Calculated properties

r2SCAN+rVV10 run on Bi2O3F [Amm2] finished: unscreened plasma frequency along a = 2.18 eV, ωp (E ∥ b) = 2.70 eV, ωp,c = 2.27 eV, maximum plasma frequency over all directions = 2.70 eV